Calculated properties

formula & symmetry & case & functional & remark & formation energy per atom [eV per atom] \\
\hline
Ba7Ir6O19 & C2/m & - & r2SCAN meta-GGA & - & -1.90 \\
Fe$_4$CoSiB$_2$ & I4/mcm, No. 140 & - & r2SCAN meta-GGA & - & -0.22 \\
NbIr$_3$ & P6$_3$/mmc, No. 194 & - & PET-OMat-S (machine-learned potential) & - & -0.61 \\
In$_2$AsP & P4/mmm, No. 123 & SL with (m, n) = (1, 1) & r2SCAN meta-GGA & - & -0.11 \\
BaVNiP2 & I-4m2 & - & SCAN & doubtful: it includes the strain energy of another functional's geometry & -0.99 \\
LiPr2AgO2Se2 & P-4m2 & - & r2SCAN meta-GGA & - & -2.34 \\
TbIrGe & Pnma & - & r2SCAN meta-GGA & - & -1.02 \\
Sc$_2$TlS & R$\bar{3}$m, No. 166 & - & r2SCAN meta-GGA & - & -1.26 \\
Co$_{0.5}$Zn$_{0.5}$Pt & P4/mmm, No. 123 & random mixed crystal & r2SCAN meta-GGA & - & -0.35 \\
ThMgC & P4/nmm, No. 129 & - & r2SCAN meta-GGA & - & -0.30 \\
In₂AlGaN₄ & Pc & - & PET-OMAD-S (machine-learned potential) & - & -0.52 \\
LiMgCrO$_4$ & Cmcm, No. 63 & - & r2SCAN+U & - & -2.31 \\
BaSiTeO6 & P312 & - & r2SCAN+rVV10 & - & -2.35 \\
CaSc7Ta2C6Cl6 & C2/m & - & r2SCAN meta-GGA & - & -1.55 \\
Li$_2$PbSiSe$_2$S$_2$ & C2, No. 5 & - & r2SCAN meta-GGA & - & -1.01 \\
MgZnZr$_2$Rh$_2$ & Imma, No. 74 & - & GGA-PBEsol & - & -0.51 \\